PBEsol, with HSE06's band energies run on chalcopyrite CuBS2, carriers: holes finished: μ_h (best axis, full matrix elements) = 400 cm² V⁻¹ s⁻¹, hole mobility perpendicular to the c axis in a tetragonal, trigonal or hexagonal crystal = 300 cm² V⁻¹ s⁻¹, c-axis hole mobility (tetragonal, trigonal or hexagonal crystal) = 400 cm² V⁻¹ s⁻¹, hole mobility weighted by the density-of-states effective mass to the power 3/2 = 230 cm² V⁻¹ s⁻¹, hole momentum relaxation time = 160 fs, thermopower magnitude at a hole density of 10¹⁸ cm⁻³ from the same model = 420 μV K⁻¹